DFT results

[PBEsol] Sb3AlN3As (P3m1, no. 156): volume of the conventional unit cell (Z = 1) = 141.4 Å³
[PET-MAD-S 1.6+D3(BJ) (machine-learned potential)] HfZrBr8 (P2, no. 3): volume of the conventional unit cell = 321.2 Å³, number of formula units Z = 1
[r2SCAN] Mn3Nb8O16 (Cm): volume of the conventional unit cell (Z = 2) = 655.6 Å³
[r²SCAN+rVV10] 1T-chromium ditelluride: volume of the conventional unit cell (3 atoms) = 77.97 Å³, volume per atom = 25.99 Å³
[r2SCAN] hexagonal MnCoSi: volume of the conventional unit cell = 69.60 Å³, number of atoms in the cell = 6, volume per atom = 11.60 Å³
[r2SCAN] Cs4AsI (C2/m, no. 12): volume of the conventional unit cell (12 atoms) = 708.4 Å³
[rVV10] TaMo3ReS10 (Cm): volume of the conventional unit cell (Z = 2) = 558.9 Å³
[r2SCAN] CaCoF4 (I41/a): volume of the conventional unit cell (24 atoms) = 300.4 Å³
[HSE06] zinc hexafluorostannate (R-3, no. 148): volume of the conventional unit cell (hexagonal axes, 24 atoms) = 287.4 Å³
[r²SCAN+rVV10] Ga(CO3)F (Pnma, no. 62): volume of the conventional unit cell (Z = 4) = 262.1 Å³
[r2SCAN] Cd2MgSeTe2 (Imm2, no. 44): volume of the conventional unit cell = 387.1 Å³, number of formula units Z = 2
[HSE06] Cu2HgCl4 (P-42m): volume of the conventional unit cell (7 atoms) = 175.2 Å³, volume per atom = 25.03 Å³
[PET-OMAD-S (machine-learned potential)] GaYN2 (P-4m2): volume of the conventional unit cell (4 atoms) = 57.72 Å³
[r2SCAN] copper(II) sulfide (P-3m1, no. 164): volume of the conventional unit cell (4 atoms) = 70.00 Å³
[PBEsol] Ti2GeN (P63/mmc, no. 194): volume of the conventional unit cell = 99.95 Å³, number of formula units Z = 2
[r2SCAN] Sc4Pt2AuAg (R-3m, no. 166): volume of the conventional unit cell (hexagonal axes, 24 atoms) = 445.6 Å³
[PET-OMAD-S (machine-learned potential)] Cd2Hg3Zn3S8 (P3m1, no. 156): volume of the conventional unit cell = 364.5 Å³, number of formula units Z = 1, volume per atom = 22.78 Å³
[r²SCAN+rVV10] Ir2Co4AlGa5 (I4/mmm, no. 139): volume of the conventional unit cell = 294.0 Å³, number of formula units Z = 2
[MACE-MPA-0 (machine-learned potential)] Ag3AuO4 (P-1, no. 2): volume of the conventional unit cell = 124.6 Å³, number of formula units Z = 1
[PET-OMAD-S (machine-learned potential)] Cd2AuSn (F-43m, no. 216): volume of the conventional unit cell (16 atoms) = 337.9 Å³
[r2SCAN] YSeH (P-6m2, no. 187): volume of the conventional unit cell (Z = 1) = 50.00 Å³, volume per atom = 16.67 Å³
[r²SCAN+rVV10] Y4NiRh3BiTe3 (R3m): volume of the conventional unit cell (hexagonal axes) = 811.4 Å³, number of atoms in the cell = 36
[r2SCAN] Hf6RhZn5 (Immm, no. 71): volume of the conventional unit cell (24 atoms) = 422.4 Å³, volume per atom = 17.60 Å³
[PET-OMat-S (machine-learned potential)] SnPb2Si3C4Ge2 (P1, no. 1): volume of the conventional unit cell = 212.8 Å³, number of formula units Z = 1
[SevenNet-l3i5 (machine-learned potential)] Pb3In4O9 (R32): volume of the conventional unit cell (hexagonal axes, Z = 3) = 734.9 Å³, volume per atom = 15.31 Å³
[PBE] In2Al2As2SbP (Pm): volume of the conventional unit cell = 217.5 Å³, number of formula units Z = 1
[PET-MAD-S 1.6 (machine-learned potential)] zirconium monosilicide (Cmcm, no. 63): volume of the conventional unit cell (8 atoms) = 163.0 Å³
[HSE03] Ag2ScPd2 (C2/m, no. 12): volume of the conventional unit cell (Z = 2) = 169.9 Å³
[r²SCAN+U] Ni7SnGe12O32 (Cm): volume of the conventional unit cell (Z = 2) = 1098 Å³, volume per atom = 10.56 Å³
[r²SCAN+rVV10] Li2MgSnSe4 (P212121): volume of the conventional unit cell (Z = 4) = 835.5 Å³
[r²SCAN+SOC] Ta3ZrC4 (Pmmm, no. 47): volume of the conventional unit cell (8 atoms) = 92.09 Å³
[PBE] silver oxide (Immm, no. 71): volume of the conventional unit cell = 366.0 Å³, number of atoms in the cell = 24, volume per atom = 15.25 Å³